According to r²SCAN+U, tetragonal PbEu [P4/mmm] has a Néel temperature of 142 K, a mean-field ordering temperature of 161 K, a magnon band width of 16 meV and a maximum magnon velocity v_max of 6.4 km s⁻¹. At the r²SCAN+U level, monoclinic MoSn₂Ba₃O₉ [C2/m] shows a Néel temperature of 8.4 K, a mean-field ordering temperature of 21 K, a θCW of -23 K, a magnon band width of 5.7 meV and a maximum magnon velocity v_max of 4.4 km s⁻¹. According to DFT (r2SCAN), monoclinic ScCoSr₂O₅ [P2₁] has a Néel temperature of 130 K, a mean-field ordering temperature of 404 K, a θCW of -364 K, a magnon band width of 57 meV, a maximum magnon velocity v_max of 28 km s⁻¹ and a min. magnon speed of 5.0 km s⁻¹. According to r²SCAN+U+rVV10, CrSn2F6 [P-1] has a Néel temperature of 1.8 K, a mean-field ordering temperature of 2.5 K, a θCW of -0.54 K, a magnon band width of 0.46 meV, a maximum magnon velocity v_max of 0.19 km s⁻¹ and a min. magnon speed of 0.04 km s⁻¹. At the DFT (r2SCAN) level, monoclinic MoPaNa₂O₆ [C2/m] shows a Néel temperature of 24 K, a mean-field ordering temperature of 54 K, a θCW of -11 K, a magnon band width of 35 meV and a maximum magnon velocity v_max of 17 km s⁻¹. In the lab, TcSrO3 (perovskite) shows a Néel temperature of 1023 K. At the DFT (r2SCAN) level, orthorhombic TcSrO₃ [Pnma] shows a Néel temperature of 793 K, a mean-field ordering temperature of 1060 K, a θCW of -942 K, a magnon band width of 218 meV and a maximum magnon velocity v_max of 78 km s⁻¹. According to DFT (r2SCAN), Cu2AsO5 [Cmcm] has a Néel temperature of 152 K, a mean-field ordering temperature of 428 K and a θCW of -30 K. At the r²SCAN+U level, triclinic CuCo₂As₂O₈ [P-1] shows a Néel temperature of 35 K, a mean-field ordering temperature of 57 K, a θCW of -38 K, a magnon band width of 39 meV, a maximum magnon velocity v_max of 2.6 km s⁻¹ and a min. magnon speed of 1.2 km s⁻¹. At the DFT (r2SCAN) level, tetragonal Fe₂NbHf₃ [P4/mmm] shows a Néel temperature of 415 K, a mean-field ordering temperature of 518 K and a θCW of 345 K. According to DFT (r2SCAN), tetragonal RhFeSrSi₂ [I-4m2] has a Néel temperature of 205 K, a mean-field ordering temperature of 442 K, a θCW of -717 K, a magnon band width of 196 meV and a maximum magnon velocity v_max of 110 km s⁻¹. According to r²SCAN+U+rVV10, tetragonal MoTl₂Cl₆ [I4/mmm] has a Néel temperature of 13 K, a mean-field ordering temperature of 18 K, a θCW of -22 K, a magnon band width of 5.2 meV, a maximum magnon velocity v_max of 4.0 km s⁻¹ and a min. magnon speed of 2.3 km s⁻¹. Experiment gives AlCr2 (I4/mmm) a Néel temperature of 663 K. At the DFT (r2SCAN) level, tetragonal AlCr₂ [I4/mmm] (remark: The state that began with all its spins parallel has lost its moments, and lies 279 meV per spin above this order in r2SCAN, which is far less than parallel spins do in the model. So its spins don't follow the model, and none of these values can be relied on; may be wrong, to judge by measurements) shows a Néel temperature of 2340 K, a mean-field ordering temperature of 3330 K, a θCW of -2730 K, a magnon band width of 728 meV and a maximum magnon velocity v_max of 160 km s⁻¹. According to r²SCAN+U, monoclinic V₄Mn₂MgO₁₂ [C2] has a Néel temperature of 56 K, a mean-field ordering temperature of 106 K, a θCW of 20 K, a magnon band width of 61 meV, a maximum magnon velocity v_max of 2.5 km s⁻¹ and a min. magnon speed of 1.8 km s⁻¹. At the DFT (r2SCAN) level, tetragonal AgCo₂Zr₂ [P4/mbm] shows a Néel temperature of 502 K, a mean-field ordering temperature of 794 K, a θCW of 592 K, a magnon band width of 848 meV, a maximum magnon velocity v_max of 74 km s⁻¹ and a min. magnon speed of 50 km s⁻¹. At the r²SCAN+U level, trigonal TiCoTeO₆ [P-31c] shows a Néel temperature of 14 K, a mean-field ordering temperature of 17 K, a θCW of -16 K, a magnon band width of 3.1 meV, a maximum magnon velocity v_max of 2.0 km s⁻¹ and a min. magnon speed of 1.6 km s⁻¹. At the DFT (r2SCAN) level, tetragonal Ni₂TlSe₂ [I4/mmm] shows a Néel temperature of 266 K, a mean-field ordering temperature of 527 K, a θCW of 481 K and a magnon band width of 547 meV.